First-principles data

r2SCAN+D3(BJ)-ATM run on Mg2VI6 (P-31m, no. 162) (remark: other calculations of this phase find no net moment) finished: net magnetic moment = 3.00 μB/formula unit
r2SCAN+rVV10 run on Li3La2NpSe6 (C2/m) finished: net magnetic moment = 0.00 μB/formula unit
optB86b-vdW run on Ra5Pb2Te4 (I4/mmm, no. 139) finished: net magnetic moment = 0.00 μB/formula unit
r2SCAN meta-GGA run on Lu2Co (I4/mcm, no. 140) finished: net magnetic moment = 0.00 μB/formula unit
r2SCAN meta-GGA run on PbPtS2 (P4212, no. 90) finished: net magnetic moment = 0.00 μB/formula unit
r2SCAN+rVV10 run on K2ZnPo2 (Ibam, no. 72) finished: net magnetic moment = 0.00 μB/formula unit
r2SCAN meta-GGA run on RbFe2P6O18 (P-1, no. 2) (remark: another spin order may be lower) finished: net magnetic moment = 0.51 μB/formula unit
r2SCAN+rVV10 run on Mg3NiSb (R3m, no. 160) (remark: the magnetic order is undecided) finished: net magnetic moment = 0.16 μB/formula unit
DFT (PBEsol) run on Fe2PdMn6 (C2/m, no. 12) (remark: not the ground state; doubtful) finished: net magnetic moment = 1.65 μB/formula unit
r2SCAN meta-GGA run on Nb14FePt (P4/mmm) finished: net magnetic moment = 0.92 μB/formula unit
WC run on Nb2CrN3 (Immm, no. 71) (remark: another spin order may be lower) finished: net magnetic moment = 2.59 μB/formula unit
rVV10 run on Ba2IrNi (R3m) finished: net magnetic moment = 0.38 μB/formula unit
DFT (PBEsol) run on Al2MnCu (P4/mmm, no. 123) (remark: other calculations of this phase find no net moment) finished: net magnetic moment = 2.17 μB/formula unit
r2SCAN+U+rVV10 run on α-VTeO4 (remark: the magnetic order is undecided) finished: net magnetic moment = 1.00 μB/formula unit
r2SCAN meta-GGA run on K4ReO5 (I4, no. 79) finished: net magnetic moment = 1.0 μB/formula unit
DFT (PBEsol) run on PtFeCo3Ni3 (P4mm, no. 99) (remark: another spin order may be lower) finished: net magnetic moment = 10.17 μB/formula unit
TM run on ZrFeZn5 (P4/mmm, no. 123) (remark: another spin order may be lower) finished: net magnetic moment = 2.12 μB/formula unit
DFT (PBEsol) run on Fe8B3C (P422, no. 89) (remark: another spin order may be lower) finished: net magnetic moment = 13.30 μB/formula unit
r2SCAN meta-GGA run on CeNiAsH2 (P63/mmc, no. 194) finished: net magnetic moment = 0.00 μB/formula unit
DFT (PBEsol) run on Ta2Cr3NbC6 (Pmmm) (remark: another spin order may be lower) finished: net magnetic moment = 5.65 μB/formula unit
r2SCAN meta-GGA run on MnFeAs (Cmc21, no. 36) finished: net magnetic moment = 0.00 μB/formula unit
DFT (PBEsol) run on PdNi (R-3m) finished: net magnetic moment = 1.04 μB/formula unit
r2SCAN meta-GGA run on CaMg7B16 (P6/mmm, no. 191) finished: net magnetic moment = 0.00 μB/formula unit
mBJ run on HfVO4 (Cm, no. 8) (remark: another spin order may be lower) finished: net magnetic moment = 1.00 μB/formula unit